| Formula | Symmetry | System | Method | Electron band mass [m0] |
|---|---|---|---|---|
| Pr2NF3 | C2/m, monoclinic | - | r2SCAN | 2.60 |
| Ba9Te2SeC9 | P-62m, hexagonal | - | r2SCAN | 1.24 |
| Sr2Sb2O7 | Imma | - | r2SCAN | 0.34 |
| O3-NaCoO2 | R-3m | - | r2SCAN+U | 1.30 |
| ScSeS | P-1 | - | mTASK | 0.38 |
| Cs6AtBr5 | C2/m, monoclinic | - | r2SCAN+rVV10 | 0.37 |
| CmOBr | P4/nmm | - | r2SCAN+rVV10 | 1.80 |
| CS14 | R-3m, rhombohedral | +3% equibiaxial strain in (0001) | rVV10 | 0.50 |